Calculated properties

Task: estimate the r2SCAN+rVV10, against HSE06's band edges result for P(S) in CdZn₂BeS₄ (space group #121).
Answer: acceptor charge transition level referenced to the VBM 1.18 eV, depth ΔE of the deepest defect level from the closer of Ec and Ev 1.18 eV, acceptor-related emission peak energy 1.95 eV and classical capture barrier 2.40 eV

Q: What does DFT-PBEsol give for Hf₃NbN₄ (space group #25)?
A: The bulk modulus is 271 GPa.

Task: estimate the PET-OMAD-S (machine-learned potential) result for ordered AlAs₀.₄Sb₀.₆ (space group #166).
Answer: frequency of the lowest Γ-point optical mode (negative values denote imaginary frequencies) 50.10 cm⁻¹

Task: estimate the DFT-r2SCAN result for Lu6Mn23 (space group Fm-3m).
Answer: theoretical VBM–CBM gap 0.0 eV

Q: What does r2SCAN+rVV10 give for La₂CuBi₄ (space group #115)?
A: The bare plasma frequency ωpl is 4.83 eV, the root mean square (RMS) electron velocity on the Fermi surface is 8.16 ×10⁵ m/s, the electrical resistivity times electron MFP is 18.9 ×10⁻¹⁶ Ω m², the ħω_p,min is 1.84 eV, the maximum plasma energy ħω_p is 5.77 eV and the figure of merit ρλ along the optimal transport axis is 13.5 ×10⁻¹⁶ Ω m².

Task: estimate the r2SCAN with HSE06's shift result for amorphous Ge₃₆Sb₃₀Te₃₄ (remark: a learned potential made the glass).
Answer: real part of the refractive index at 1550 nm 5.166

Task: estimate the DFT-r2SCAN result for Sc2RuAg (space group P4/mmm).
Answer: real permittivity ε′ at 633 nm -1.3 and imaginary part of the dielectric function at 633 nm 14

Task: estimate the r2SCAN+rVV10 result for a MoSi₂ (001) (I4/mmm)/CdF₂ (111) (Fm3̄m) junction (remark: this method failed a lab check: work of separation).
Answer: work per unit area to separate the interface into two free surfaces 1.13 J/m²

Task: estimate the DFT-r2SCAN result for Ni3AuGe6 (space group R-3m).
Answer: real permittivity ε′ at 633 nm -2.8 and imaginary part of the dielectric function at 633 nm 27

Q: What does DFT-r2SCAN give for Ga₂Al (space group #12)?
A: The ρλ figure of merit along the worst transport axis is 7.24 ×10⁻¹⁶ Ω m².

Q: What does DFT-PBEsol give for IrZn₅ (space group #156)?
A: The ΔEf is -0.2 eV per atom.

Q: What does DFT-r2SCAN give for Tc2N (space group P63/mmc)?
A: The current spin polarization P (majority minus minority) is 0.00 %, the ωp,min over all directions is 5.36 eV, the ωp (maximum over directions) is 5.39 eV, the bulk resistivity times mean free path, ρ0λ is 9.2 10⁻¹⁶ Ω m², the ρ × λ (best axis) is 9.1 10⁻¹⁶ Ω m² and the ρ0λ along the worst transport axis is 9.3 10⁻¹⁶ Ω m².

Q: What does r2SCAN with HSE06 band edges give for Y(Ca) in Ca₄NiO₆ (space group #167) (Wyckoff position 18e at (0.37, 0, 0.25), chemical potentials fixed by the host's decomposition products) (remark: further charges may be stable)?
A: The E_f(q = +1, EF = E_VBM) is -1.53 eV and the E_f(q = 0, EF = E_VBM) is 0.60 eV.

Task: estimate the r2SCAN+U result for 6H-B Ba₃NiSb₂O₉.
Answer: antimony 5p occupation number per atom 1.1, occupied Sb 5p band centre relative to the VBM -4.90 eV, oxygen 2p occupation number per atom 5.2 and occupied O 2p band centre relative to the VBM -2.28 eV

Task: estimate the DFT-r2SCAN result for Pd₅Sn₇ (space group #5).
Answer: mean Pd Bader volume 19.8 Å3 and mean Sn Bader volume 22.5 Å3

Q: What does r2SCAN+U give for NiRhAsO₆ (space group #163)?
A: The average on-site force constant of Ni is 138 N/m, the average on-site force constant of Rh is 626 N/m, the average on-site force constant of As is 405 N/m and the average on-site force constant of O is 246 N/m.